{"compound": "SmCu₃Al₄O₁₂", "space_group": "Im3̄", "method": "r2SCAN+U", "remark": "4f moments left out", "magnetic moment per formula unit [μB]": 0.00}